Calculated properties

Compound	Symmetry	Theory	Remark	Result
tetragonal Cr2Cs7F11	No. 139	r²SCAN+U	-	magnetic moment 0.00 μB/formula unit
PrCrTeO6	P-31c	r²SCAN+U	4f moments left out	net magnetic moment 0.00 μB per formula unit
monoclinic PuBiAg2Se4	No. 10	r2SCAN	-	magnetic moment 0.00 μB per formula unit
TlBO3	Pnma	r²SCANh	-	net moment 0.00 μB/formula unit
monoclinic MoTl3Br7	No. 8	r²SCAN+U+rVV10	-	magnetic moment 0.00 μB/formula unit
triclinic Sb16Se21S3	No. 2	HSE06+D3	-	magnetic moment 0.00 μB per formula unit
tetragonal CdK2GeSe4	No. 121	r²SCANh	-	net moment 0.00 μB/formula unit
orthorhombic FeCoBa4N4	No. 62	r2SCAN	-	total spin moment 0.00 μB per formula unit
tetragonal MgSrPF	No. 129	r²SCAN+rVV10	-	magnetic moment 0.00 μB per formula unit
BaSnSb2S6	P21/m	r2SCAN	-	net magnetic moment 0.00 μB per formula unit
monoclinic UNaK2Br6	No. 14	r²SCAN+U	-	net magnetic moment 3.0 μB per formula unit
orthorhombic NaB3O5	No. 20	r²SCAN+rVV10	-	magnetic moment per formula unit 0.00 μB
FeCoPd6	P4/mmm	r2SCAN	-	magnetic moment 7.57 μB per formula unit
tetragonal PbPt2	No. 122	r²SCAN+rVV10	-	net magnetic moment 0.00 μB per formula unit
tetragonal ScLiO2	No. 141	r²SCANh	-	M_tot 0.00 μB per formula unit
CoTeO	P4/nmm	PBEsol	doubtful: the run may have ended in a false, metastable or unconverged electronic or spin state; another spin order may be lower	magnetic moment per formula unit 1.98 μB
Ba2UNiO6	Fm-3m	TM	-	magnetic moment 2.0 μB/formula unit
VSn2NbS8	P2/m	LDA	another spin order may be lower	magnetic moment 1.44 μB/formula unit
hexagonal LaTe	No. 194	PBE	-	total spin moment per formula unit 0.00 μB
tetragonal TlLiSb2	No. 123	r2SCAN	-	net moment per formula unit 0.00 μB
monoclinic Sn4Ag3Se8	No. 12	r²SCAN+rVV10	-	magnetic moment 0.00 μB per formula unit
K3TcO2F3	P4/mmm	r2SCAN	-	magnetic moment per formula unit 0.00 μB
tetragonal Ga2PtMn	No. 123	LDA	not the ground state	magnetic moment 2.12 μB per formula unit
monoclinic Ru2HfTe6	No. 14	r²SCAN+rVV10	-	magnetic moment 0.00 μB per formula unit